At the r2SCAN+rVV10 level, Ag2Au2SiSe4 (I222) shows a volume of 23.4 Å³ per atom. According to DFT (PBEsol), TaNi5 (Cmmm) (cell parameters taken from VNi5) has a mean distance to the nearest neighbour of 2.429 Å and a mean distance from the Ta site to its 12 nearest neighbours of 2.482 Å. At the r2SCAN meta-GGA level, LaRh2SnP (P4/nmm) shows a unscreened plasma energy of free electrons of 3.76 eV, a least unscreened plasma energy over polarisations of 3.26 eV, a lowest plasmon of 14.32 eV, a sunlight absorbed by an opaque piece of 47 %, a daylight through a 10 nm film of 30 % and a width of hyperbolic range of 0.00 eV. According to r2SCAN meta-GGA, SrCaGa2Sn2 (P63/mmc) has an elastic constant (C11) of 101 GPa, an elastic constant (C12) of 31.6 GPa, an elastic constant (C13) of 24.4 GPa, an elastic constant (C33) of 61.2 GPa and an elastic constant (C44) of 36.3 GPa. At the r2SCAN meta-GGA level, monazite-type CaSO4 shows a net moment of 0.00 μB per atom. At the r2SCAN+SOC level, BaPt (P63/mmc) (remark: The undoped crystal's own electrons and holes change the coefficient by 10 μV/K or more up to 10²¹ per cm³ at 300 K, up to 10²¹ at 600 K and up to 10²¹ at 900 K, and the second set's often at heavier doping and lower temperature too. Those values, of which some even have their sign reversed, hang on the overlap, and on giving electrons and holes the same relaxation time. HSE06 gives these bands no gap) shows a undoped Seebeck coefficient with scattering by density of states (300 K) of -3 μV/K, a undoped Seebeck coefficient with scattering by density of states (600 K) of 4 μV/K and a undoped Seebeck coefficient with scattering by density of states (900 K) of 8 μV/K. At the MACE-MPA-0 (machine-learned potential) level, V_S (q = 0) (site 1 of 3) in a sheet of TaWS3Se (36-atom supercell, referenced to the pure elements) shows a defect formation energy of 2.85 eV. According to r2SCAN meta-GGA, Y2CuZn4Al3 (P-4m2) has a unscreened plasma energy of free electrons of 5.23 eV, a least unscreened plasma energy over polarisations of 5.02 eV, a lowest plasmon of 13.52 eV, a plasmonic quality −ε1/ε2 at 633 nm of 0.01, a sunlight absorbed by an opaque piece of 39 % and a daylight through a 10 nm film of 27 %. According to r2SCAN+rVV10, C5H9NO3S (P-1) has an electrons per atom (filled shells, N 2p) of 3.2, a band centre from the valence band top (filled shells, N 2p) of -4.72 eV, an electrons per atom (filled shells, S 3p) of 3.9 and a band centre from the valence band top (filled shells, S 3p) of -2.67 eV. At the HISS level, VPt2Al4 (R-3m) (remark: not the ground state) shows a density of states within about 0.4 eV of the Fermi level of 0.276 states/eV per atom and a largest spin moment on one atom of 2.551 μB. At the the study of a defect (r2SCAN, against HSE06's band edges) level, P_S in Ag2Ga2SeS3 (C2) shows a defect's formation energy in mid-gap, under the growth that favours it of 0.93 eV. According to r2SCAN+rVV10, the NiSi2(110)/BP(110) interface has a shortest distance across of 2.02 Å and an interface dipole of -0.48 eV.